[r2SCAN] NaGaS₂ [No. 33]: unit cell volume = 369.1 Å³, number of formula units Z = 4